We ran DFT (r2SCAN) on Ba5As3O12Cl apatite and found that its pressure derivative of the band gap is 67.9 meV/GPa, its computed dE_g/d ln V is -4.04 eV, its computed rate of change of the minimum vertical gap with the natural logarithm of volume is -3.96 eV and its B is 59.5 GPa.
When Pb3MgSeTe3 (space group R3m, rhombohedral) is calculated with DFT (r2SCAN), the V/N is 40 Å³ per atom.
When intermetallic Hf2ZnCu (space group P4/mmm, tetragonal) is calculated with DFT-PBEsol, the lowest ω_opt(Γ) (< 0 if imaginary) is 92.94 cm-1.
We ran DFT (r2SCAN) on the (131) surface of SrIn (space group Fdd2) (ending in Sr over Sr and In) and found that its electron work function is 2.8 eV.
When BaCu3 (space group R-3m) is calculated with DFT (r2SCAN), the real relative permittivity (n² − k²) at 633 nm is -7.2 and the imaginary dielectric function ε2(633 nm) is 9.6.
We ran DFT-PBEsol on Sc2In2GaN5 (scandium indium gallium nitride) (space group C2/m, monoclinic) and found that its static k value is 61.
When BaSrAl (space group I4mm) is calculated with DFT (r2SCAN), the number of 5p electrons per barium atom in filled states is 6.0, the centroid of the occupied Ba 5p PDOS (EF = 0) is -14.35 eV, the number of 3p electrons per aluminum atom in filled states is 3.0 and the centroid of the occupied Al 3p PDOS (EF = 0) is -1.06 eV.
We ran DFT-PBEsol on LaCoP (space group I41md) and found that its lowest ω_opt(Γ) (< 0 if imaginary) is 81.80 cm-1.
When MgAl28O42 (magnesium aluminum oxide) (space group P3, trigonal) is calculated with DFT (r2SCAN), the V/N is 9 Å³ per atom.
When the (010) surface of NdNiAl4 (space group Cmcm) (ending in 2 Al over Al) is calculated with DFT (r2SCAN), the electron work function is 4.2 eV.
We ran DFT (r2SCAN) on Ti2GaGe (titanium gallium germanide) (space group P21/m, monoclinic) and found that its average imaginary part of the interband relative permittivity (800–2500 nm) is 28.
When the AgMg(110)/KCl(001) interface is calculated with r2SCAN+rVV10 with HSE06 band edges, the n-type SBH is 2.15 eV.
We ran hybrid DFT (HSE06) on CaRhF6 (calcium rhodium fluoride) (space group R-3, rhombohedral) and found that its computed smallest valence-to-conduction band separation at the same k-point is 2.40 eV, its ρ_calc is 3.27 g/cm³ and its energy above the lowest-energy combination of other phases is 6 meV per atom.
We ran r2SCAN shifted to the HSE06 gap on Y3BiRu4O14 (yttrium bismuth ruthenium oxide) (space group R-3m, rhombohedral) and found that its RI at 589 nm (polarization ⊥ c) is 2.70 and its RI at 589 nm (along c) is 2.66.
We ran DFT (r2SCAN) on YHfN (space group P-6m2) and found that its modulus of rigidity (G) is 77 GPa and its Young's modulus is 191 GPa.
We ran r2SCAN+U on BaYMn2O6 (barium yttrium manganese oxide) (space group C2/m, monoclinic) and found that its number of 2p electrons per oxygen atom in filled states is 5.1 and its centroid of the occupied O 2p PDOS (EF = 0) is -3.44 eV.